V-Ru-Pt-Au compound V2Ru2PtAu3 in Fmmm by GGA-PBEsol → unit cell volume (Z = 4) 471.3 Å³
Ta-Mo compound Ta3Mo in P4/mmm by PET-OMAD-S (machine-learned potential) → unit cell volume 67.84 Å³, number of atoms in the cell 4
RhNiAgIr3 in Amm2 by MACE-MPA-0 (machine-learned potential) → unit cell volume 176.0 Å³, number of atoms in the cell 12
KZn6S6Cl in Pmn21 by r²SCAN+rVV10 → unit cell volume 593.0 Å³, number of atoms in the cell 28
TlYBi2O6 in R3 by r²SCAN → unit cell volume (hexagonal axes) 471.3 Å³, number of formula units Z 3
ordered TlCl0.5Br0.5 in P4/mmm by GGA-PBE → unit cell volume (4 atoms) 125.6 Å³
cesium sodium gold phosphide CsNa2Au3P2 in R-3m by optB86b-vdW → unit cell volume (hexagonal axes, Z = 3) 587.5 Å³
Cs2NaAsBr2Cl4 in I4/mmm by r²SCAN+rVV10 → unit cell volume 599.5 Å³, number of formula units Z 2
NaAgSiF6 in P21212 by r²SCAN → unit cell volume (18 atoms) 244.1 Å³, volume per atom 13.56 Å³
AlZrMoS5 in Cm by r²SCAN+rVV10 → unit cell volume 1276 Å³, number of formula units Z 8, volume per atom 19.94 Å³
Rb2Zn2PAs in P-6m2 by GGA-PBEsol → unit cell volume 159.9 Å³, number of formula units Z 1
SiGe in Fmmm by MACE-MPA-0 (machine-learned potential) → unit cell volume 278.2 Å³, number of formula units Z 8
Cd2TiSe2S2 in Fmm2 by LAK → unit cell volume (Z = 4) 805.3 Å³
Ca2Ti2O5 in P4/mmm by HSE → unit cell volume (9 atoms) 108.4 Å³, volume per atom 12.05 Å³
BiAlSe2Te in R3m by PET-MAD-S 1.6+D3(BJ) (machine-learned potential) → unit cell volume (hexagonal axes) 402.0 Å³, number of formula units Z 3
vanadium gallium boride V3GaB5 in P-3m1 by r²SCAN → unit cell volume (Z = 2) 163.8 Å³